First-principles data

| Formula | Symmetry | Method | Result |
|---|---|---|---|
| cubic ruthenium metal | Im-3m, cubic | r²SCAN | unit-cell volume (2 atoms) 27.98 Å³ |
| tetragonal Al2As3In | I-4m2, tetragonal | LAK | conventional cell volume 305.9 Å³; number of formula units Z 2 |